DFT results

revTPSS predicts that CePO4 [#14] has a formation energy of -2.96 eV/atom. When it is measured, the formation enthalpy is -1942.6 kJ/mol (monazite, 298 K).